Computed values

Crystal	Space group	Functional	Result
SrHgNb₂O₇	No. 74	HSE06	conventional cell volume 582.6 Å³; number of atoms in the cell 44
manganese sulfide	No. 166	MACE-MPA-0 (machine-learned potential)	unit cell volume (hexagonal axes, 6 atoms) 100.5 Å³
Na₂AgCuSe₂	No. 187	PET-OMat-S (machine-learned potential)	volume of the unit cell 132.8 Å³; number of formula units Z 1
Pd2AgCu3	Fddd	HSE06	unit-cell volume (48 atoms) 672.3 Å³; volume per atom 14.01 Å³
LiGe₂As₃	No. 44	r2SCAN	unit-cell volume (Z = 2) 276.1 Å³
K₂BaPtO₄	No. 119	r2SCAN	unit cell volume (16 atoms) 277.2 Å³
Zn4S3Te	Amm2	PBE	unit cell volume 358.4 Å³; number of atoms in the cell 16; volume per atom 22.40 Å³
In2Ga2AlAs5	R3m	r2SCAN	unit-cell volume (hexagonal axes, 30 atoms) 750.9 Å³
Li2LaCoH8	P-3m1	r2SCAN	cell volume (Z = 1) 103.3 Å³
Sr₂PdSi₃	No. 191	r2SCAN	unit cell volume (Z = 2) 276.6 Å³
MgZrSb	P4/nmm	r²SCAN+rVV10	conventional cell volume (6 atoms) 138.2 Å³; volume per atom 23.04 Å³
K2NiCl5	I4mm	LDA	conventional cell volume 382.8 Å³; number of atoms in the cell 16; volume per atom 23.93 Å³
Cd₄SeS₂Te	No. 25	PET-OMat-S (machine-learned potential)	unit cell volume 235.5 Å³; number of formula units Z 1
MgTl2SiSe4	I-42m	LDA	cell volume 391.4 Å³; number of formula units Z 2; volume per atom 24.46 Å³
Ga₄NP₂As	No. 6	GFN1-xTB (tight binding)	cell volume (Z = 1) 162.5 Å³; volume per atom 20.31 Å³
Y4HfN5	R-3m	r2SCAN	volume of the unit cell (hexagonal axes, 60 atoms) 835.8 Å³
face-centered cubic lead	-	LAK	conventional cell volume 140.0 Å³; number of atoms in the cell 4
GaScN₂	No. 164	PBEsol	unit cell volume 123.4 Å³; number of formula units Z 3
K₂NaSbO₄	No. 82	PBEsol	unit cell volume 293.4 Å³; number of atoms in the cell 16
BaPd₂H₃	No. 65	r2SCAN	unit cell volume (12 atoms) 184.2 Å³
PbZr3O2	P63/mmc	r²SCAN+rVV10	conventional cell volume 189.2 Å³; number of formula units Z 2
Co₂₁PdAl₁₇Te₂	No. 107	r2SCAN	volume of the conventional unit cell 1010 Å³; number of atoms in the cell 82; volume per atom 12.32 Å³
Mn₇FeNi₈	No. 69	PBE	cell volume (64 atoms) 789.6 Å³; volume per atom 12.34 Å³
orthorhombic lanthanum rhodate	-	HSEsol	unit cell volume (Z = 4) 240.8 Å³; volume per atom 12.04 Å³